DFT results

cubic Ni3PdIn8 (space group #221) was studied in r2SCAN, where its minimum optical phonon frequency ω_min at the Γ point (imaginary modes negative) equals 74.61 cm⁻¹.
cubic Ti6Ga2O (space group #225) was studied in LDA, where its minimum optical phonon frequency ω_min at the Γ point (imaginary modes negative) equals 156.0 cm⁻¹.
monoclinic Mg2BN2Cl (space group #15) (on the lattice of Mg2BN2Br) was studied in MACE-MPA-0 (machine-learned potential), where its minimum optical phonon frequency ω_min at the Γ point (imaginary modes negative) equals 99.43 cm⁻¹.
CsSrIrH6 (space group F-43m) was studied in PET-OMat-S+D3(BJ) (machine-learned potential), where its minimum optical phonon frequency ω_min at the Γ point (imaginary modes negative) equals 76.55 cm⁻¹.
Within PET-OMAD-S (machine-learned potential), tetragonal CsNaCdSnS4 (space group #82) is found to have a minimum optical phonon frequency ω_min at the Γ point (imaginary modes negative) of 49.61 cm⁻¹.
Within r2SCAN, cubic Co4Mn3Fe (space group #229) is found to have a minimum optical phonon frequency ω_min at the Γ point (imaginary modes negative) of 187.6 cm⁻¹.
La2AuAg3 (space group Pmm2) (at 3 GPa) was studied in PET-OMat-S (machine-learned potential), where its minimum optical phonon frequency ω_min at the Γ point (imaginary modes negative) equals 54.81 cm⁻¹.
Within vdW-DF-cx, tetragonal La2CdO2 (space group #139) is found to have a minimum optical phonon frequency ω_min at the Γ point (imaginary modes negative) of 84.89 cm⁻¹.